Task: estimate the Boltzmann equation in r2SCAN result for orthorhombic BeZn2SiAsPSe2 (Pmm2) (temperature: 300).
Answer: lattice thermal conductivity (κ_xx + κ_yy + κ_zz)/3 at 300 K in r2SCAN 20.8 W/m·K, κ_lat along the lowest-conductivity axis (T = 300 K, BTE, r²SCAN) 14.17 W/m·K, anisotropy factor κ_lat(max)/κ_lat(min) at T = 300 K from the BTE with the r2SCAN meta-GGA 1.75, mean ratio of phonon line width to phonon frequency at 300 K (DFT-BTE, r2SCAN) 0.62 % and ratio of coherence conductivity κ_c to total lattice thermal conductivity κ_L at 300 K (BTE with the r2SCAN functional) 0.36 %